Within r²SCAN+rVV10, Zn3Co2Sb4 (P-1, triclinic) is found to have a conventional cell volume of 1306 Å³, a number of formula units Z of 8 and a volume per atom of 18.14 Å³.
3C-Ag was studied in DFT-PBE, where its conventional cell volume equals 71.26 Å³ and its number of atoms in the cell equals 4.
Ta2Ca2O7 (Fd-3m, cubic) was studied in DFT-HSE06, where its conventional cell volume (Z = 8) equals 1135 Å³.
Mn4Co4BP3 (Pm) was studied in DFT-r2SCAN, where its conventional cell volume (Z = 1) equals 130.7 Å³.
Ti4C2O (C2/m, monoclinic) was studied in DFT-r2SCAN, where its conventional cell volume (Z = 2) equals 158.5 Å³ and its volume per atom equals 11.32 Å³.
Within DFT-r2SCAN, ZnLaSrSbO6 (P21, monoclinic) is found to have a conventional cell volume of 256.4 Å³, a number of formula units Z of 2 and a volume per atom of 12.82 Å³.
Bi2SnAu3 (Fmmm, orthorhombic) was studied in HISS, where its conventional cell volume equals 593.5 Å³, its number of formula units Z equals 4 and its volume per atom equals 24.73 Å³.
Within DFT-PBE, Ga3As2Sb (Pm, monoclinic) is found to have a conventional cell volume of 309.1 Å³, a number of formula units Z of 2 and a volume per atom of 25.76 Å³.
SrBa2Na3As2P (Amm2, orthorhombic) was studied in r²SCAN+rVV10, where its conventional cell volume equals 508.7 Å³, its number of formula units Z equals 2 and its volume per atom equals 28.26 Å³.
Within DFT-r2SCAN, Fe3U2Si5 (Ibam, orthorhombic) is found to have a conventional cell volume (Z = 4) of 599.6 Å³.
Within DFT-PBEsol, CsO3Cl (P21/m, monoclinic) is found to have a conventional cell volume of 220.5 Å³, a number of formula units Z of 2 and a volume per atom of 22.05 Å³.
YLu3B4 (Cm) was studied in r²SCAN+D3(BJ), where its conventional cell volume equals 267.7 Å³ and its number of formula units Z equals 2.
Within DFT-PBE, Sr4NbSnTi2O12 (I4/mmm) is found to have a conventional cell volume (Z = 2) of 525.5 Å³ and a volume per atom of 13.14 Å³.
Within DFT-PBEsol, In4SrBa3P4 (I4mm, tetragonal) is found to have a conventional cell volume of 736.4 Å³ and a number of formula units Z of 2.
C14H8Cl2N2O (P-1) was studied in r²SCAN+rVV10, where its conventional cell volume equals 575.6 Å³ and its number of formula units Z equals 2.
Ti4Mo3Zn (P4/mmm) was studied in DFT-r2SCAN, where its conventional cell volume (8 atoms) equals 125.7 Å³ and its volume per atom equals 15.71 Å³.
Ta5C6 (P63/mcm) was studied in DFT-PBEsol, where its conventional cell volume (Z = 2) equals 257.1 Å³.
PtRb2As2 (Cmcm, orthorhombic) was studied in r²SCAN+rVV10, where its conventional cell volume (20 atoms) equals 577.0 Å³ and its volume per atom equals 28.85 Å³.
Within DFT (LDA), Na2ClF (P4/mmm, tetragonal) is found to have a conventional cell volume (Z = 1) of 66.74 Å³.
SnGaCaH (P3m1, trigonal) was studied in PBE+D3, where its conventional cell volume (Z = 1) equals 81.21 Å³.
Within DFT-HSE06, BiTaTi2Zr4 (Amm2, orthorhombic) is found to have a conventional cell volume (16 atoms) of 337.6 Å³.
Within DFT-r2SCAN, CuSi2P3 (Imm2, orthorhombic) is found to have a conventional cell volume of 214.2 Å³ and a number of atoms in the cell of 12.
Sn2ScZr5 (I4/mmm, tetragonal) was studied in DFT-PBEsol, where its conventional cell volume (Z = 2) equals 343.5 Å³.
MgTi2Pd9 (P4/mmm) was studied in DFT-r2SCAN, where its conventional cell volume equals 178.9 Å³, its number of formula units Z equals 1 and its volume per atom equals 14.91 Å³.
Within DFT-r2SCAN, ZnTe (P6422) is found to have a conventional cell volume of 154.5 Å³ and a number of formula units Z of 3.
Nb10Ti (C2/m, monoclinic) was studied in DFT-r2SCAN, where its conventional cell volume equals 394.5 Å³ and its number of atoms in the cell equals 22.
Within PET-OMat-S (machine-learned potential), CoReGe (P-62m, hexagonal) is found to have a conventional cell volume (9 atoms) of 118.7 Å³.
Within DFT-HSE06, AuPdZr2 (Fm-3m, cubic) is found to have a conventional cell volume of 308.2 Å³ and a number of formula units Z of 4.
Within DFT-PBEsol, TlNb3 (Pm-3n, cubic) is found to have a conventional cell volume of 147.0 Å³, a number of formula units Z of 2 and a volume per atom of 18.38 Å³.
IrTi2 (Fd-3m, cubic) was studied in DFT-PBEsol, where its conventional cell volume equals 1539 Å³ and its number of atoms in the cell equals 96.
Within PET-OMat-S (machine-learned potential), Pd6Fe5Ge (Immm, orthorhombic) is found to have a conventional cell volume (Z = 2) of 337.3 Å³.
Cs2CdHgH6 (Fm-3m) was studied in PET-MAD-S 1.6 (machine-learned potential), where its conventional cell volume equals 625.0 Å³ and its number of formula units Z equals 4.